Simulation summary

We ran MACE-MPA-0 (machine-learned potential) on PtRu4Ti3 in Pmmm and found that its volume of the conventional unit cell is 117.1 Å³ and its number of formula units Z is 1.
When A15 GeV3 in Pm-3n is calculated with r2SCAN, the volume of the conventional unit cell (8 atoms) is 106.2 Å³ and the volume per atom is 13.27 Å³.
We ran HSE06 on InSe3Y4 in I4/mmm and found that its volume of the conventional unit cell (16 atoms) is 406.4 Å³.
When Ca2CuNi2 in Immm is calculated with AM05, the volume of the conventional unit cell (Z = 2) is 179.1 Å³.
When CGeMoSn in R3m is calculated with rev-vdW-DF2, the volume of the conventional unit cell (hexagonal axes, Z = 3) is 218.1 Å³.
We ran HSE12 on AuCu21Ir2 in P2/m and found that its volume of the conventional unit cell (Z = 1) is 299.8 Å³.
When CeF6K3 in P21/c is calculated with r2SCAN+U, the volume of the conventional unit cell (Z = 2) is 391.0 Å³.
We ran PBEsol on N5Ti4Zr in C2/m and found that its volume of the conventional unit cell is 196.6 Å³ and its number of atoms in the cell is 20.
When PdSiTa2 in I4/mcm is calculated with PBE, the volume of the conventional unit cell (32 atoms) is 517.8 Å³.
We ran SCAN on Re2B in I4/mcm and found that its volume of the conventional unit cell (Z = 4) is 135.6 Å³ and its volume per atom is 11.30 Å³.
When PtI4 in P3121 is calculated with r2SCAN+rVV10, the volume of the conventional unit cell (Z = 3) is 544.4 Å³.
We ran r2SCAN on Cd3HgSe2Te2 in P3m1 and found that its volume of the conventional unit cell is 256.4 Å³ and its number of atoms in the cell is 8.